Computed values

[r2SCAN+rVV10] CrB-type NiB(010) on a tetragonal MnO2(100) substrate (remark: this method failed a lab check: work of separation): work of separation (WoS) = 1.62 J/m2
[HSE06] BiInO4 [#14], temperature: 300: BTE-predicted c-direction phonon thermal conductivity κ_ph at 300 K in HSE06 = 17.66 W/mK